Calculated properties

r2SCAN+SOC predicts that CaGe₂Pt₂ (space group I4/mmm) has a unit cell volume of 188.9 Å³ and a number of atoms in the cell of 10.
r2SCAN gives zircon scandium orthovanadate a unit cell volume of 283.4 Å³, a number of formula units Z of 4 and a volume per atom of 11.81 Å³.
r2SCAN+U gives double perovskite Ca₂MnO₆Re (space group P2₁/c) a cell volume V of 237.8 Å³ and a number of formula units Z of 2.
r2SCAN predicts that Ag₅Li₅Mg₂ (space group C2/m) has a unit cell volume (Z = 2) of 404.6 Å³.
r2SCAN+rVV10 predicts that Lu₃O₆Rh (space group P2₁/c) has a volume of the conventional unit cell (Z = 2) of 238.2 Å³.
MS1 predicts that CHgNiRh₂ (space group P4/mmm) has a unit cell volume (5 atoms) of 64.45 Å³ and a volume per atom of 12.89 Å³.
r2SCAN gives Si₂Ta₂TiZr (space group Cm) a volume of the conventional unit cell of 199.2 Å³, a number of formula units Z of 2 and a volume per atom of 16.60 Å³.
PBEsol predicts that cubic double perovskite MgO₆Sr₂Te has a conventional cell volume of 495.5 Å³ and a number of formula units Z of 4.
CHGNet 0.3.0 (machine-learned potential) gives C₂MoNb (space group Pmm2) a cell volume V (4 atoms) of 44.32 Å³ and a volume per atom of 11.08 Å³.
MACE-MPA-0 (machine-learned potential) gives HgLi₂S₃SeSi (space group Cm) a unit-cell volume (16 atoms) of 351.8 Å³ and a volume per atom of 21.99 Å³.
HSE06 gives HfNb₃Pd₃Ti₃Zr₂ (space group Cmm2) a cell volume of 426.7 Å³, a number of formula units Z of 2 and a volume per atom of 17.78 Å³.
PBE gives PbYGaO4 (space group I4mm) a volume of the unit cell of 191.1 Å³ and a number of atoms in the cell of 14.
r2SCAN gives Al₂GaIn₃N₄P₂ (space group C2) a volume of the conventional unit cell (24 atoms) of 384.2 Å³ and a volume per atom of 16.01 Å³.
r2SCAN predicts that BaOsIrB2 (space group I-4m2) has a volume of the conventional unit cell of 181.5 Å³, a number of atoms in the cell of 10 and a volume per atom of 18.15 Å³.
PET-OMat-S (machine-learned potential) gives CaRhF6 (space group R-3) a conventional cell volume (hexagonal axes) of 394.5 Å³ and a number of formula units Z of 3.
r2SCAN+rVV10 predicts that AlB2-type CaSi2 (space group P6/mmm) has a volume of the conventional unit cell (3 atoms) of 60.42 Å³.